When Sc2NiGe [Pmn21] is calculated with DFT-PBE, the volumetric mass density is 5.08 g cm⁻³, the decomposition energy ΔE_d (compound minus competing phases) is 48 meV atom⁻¹, the atomization energy per atom is 4.87 eV atom⁻¹ and the DOS at E_F is 0.30 per eV per atom.

When magnesium vanadium oxide (MgV2O6) [C2/c, No. 15] is calculated with DFT-PBEsol, the volumetric mass density is 3.02 g cm⁻³.

We ran r2SCAN+rVV10 on BeGe2Te [R3m, No. 160] and found that its volumetric mass density is 5.16 g cm⁻³, its decomposition energy ΔE_d (compound minus competing phases) is 115 meV atom⁻¹ and its atomization energy per atom is 3.74 eV atom⁻¹.

We ran DFT-r2SCAN on lanthanum bismuth nickel oxide (LaBiNi2O6) [R3, No. 146] and found that its volumetric mass density is 8.25 g cm⁻³, its decomposition energy ΔE_d (compound minus competing phases) is 14 meV atom⁻¹ and its atomization energy per atom is 5.08 eV atom⁻¹.

We ran DFT (LDA) on LuGe3 [Cmcm] and found that its volumetric mass density is 8.84 g cm⁻³ and its DOS at E_F is 0.31 per eV per atom.

We ran DFT-PBEsol on Hf2TcOs [Fm-3m] and found that its volumetric mass density is 16.00 g cm⁻³ and its DOS at E_F is 0.76 per eV per atom.

When palladium boride (Pd2B) [P-3m1, No. 164] is calculated with DFT-r2SCAN, the volumetric mass density is 9.68 g cm⁻³, the decomposition energy ΔE_d (compound minus competing phases) is 99 meV atom⁻¹, the atomization energy per atom is 4.98 eV atom⁻¹ and the DOS at E_F is 0.30 per eV per atom. Experiment gives Pd2B (orthorhombic, Pnnm) a density of 9.93 g/cm³ (theoretical density from lattice).

We ran DFT-r2SCAN on EuB2 [P6/mmm] and found that its volumetric mass density is 7.48 g cm⁻³, its atomization energy per atom is 5.05 eV atom⁻¹ and its DOS at E_F is 0.69 per eV per atom.

We ran DFT-r2SCAN on Hf7Ti5Sb4As2 [Amm2, No. 38] and found that its volumetric mass density is 10.08 g cm⁻³, its decomposition energy ΔE_d (compound minus competing phases) is 16 meV atom⁻¹, its atomization energy per atom is 5.35 eV atom⁻¹ and its DOS at E_F is 0.71 per eV per atom.

We ran DFT-r2SCAN on the Th-Sn compound ThSn2 [Cmcm, No. 63] and found that its volumetric mass density is 9.09 g cm⁻³, its decomposition energy ΔE_d (compound minus competing phases) is -56 meV atom⁻¹, its atomization energy per atom is 4.74 eV atom⁻¹ and its DOS at E_F is 0.35 per eV per atom.

When strontium copper oxide (SrCu2O2) [I4_1/amd, No. 141] is calculated with DFT-PBE, the volumetric mass density is 5.41 g cm⁻³, the decomposition energy ΔE_d (compound minus competing phases) is 0 meV atom⁻¹ and the atomization energy per atom is 4.35 eV atom⁻¹. Experimentally, it has a density of 5.54 g/cm³ (single crystal, X-ray density, X-ray diffraction).

When lithium yttrium silicide (LiYSi) [P-62m, No. 189] is calculated with DFT-r2SCAN, the volumetric mass density is 3.40 g cm⁻³, the decomposition energy ΔE_d (compound minus competing phases) is -68 meV atom⁻¹, the atomization energy per atom is 4.12 eV atom⁻¹ and the DOS at E_F is 0.06 per eV per atom.

When scandium gallium oxide (Sc5Ga7O18) [P31m, No. 157] is calculated with DFT-r2SCAN, the volumetric mass density is 5.14 g cm⁻³, the decomposition energy ΔE_d (compound minus competing phases) is 27 meV atom⁻¹ and the atomization energy per atom is 5.84 eV atom⁻¹.

We ran r2SCAN+rVV10 on BaSO3 [P2_1/m, No. 11] and found that its volumetric mass density is 4.51 g cm⁻³, its decomposition energy ΔE_d (compound minus competing phases) is 86 meV atom⁻¹ and its atomization energy per atom is 5.19 eV atom⁻¹. Measurements on it find a density of 4.44 g/cm³.

When Ga [Imma, No. 74] is calculated with DFT-r2SCAN, the volumetric mass density is 6.10 g cm⁻³, the atomization energy per atom is 2.72 eV atom⁻¹ and the DOS at E_F is 0.27 per eV per atom. As measured, Ga (Cmce) has a density of 5.904 g/cm³ (near STP) and a cohesive energy of 276 kJ/mol (heat of atomization).

We ran DFT-r2SCAN on double perovskite Sr2CrReO6 [I4/m, No. 87] and found that its volumetric mass density is 7.11 g cm⁻³, its decomposition energy ΔE_d (compound minus competing phases) is -45 meV atom⁻¹, its atomization energy per atom is 5.77 eV atom⁻¹ and its DOS at E_F is 0.26 per eV per atom.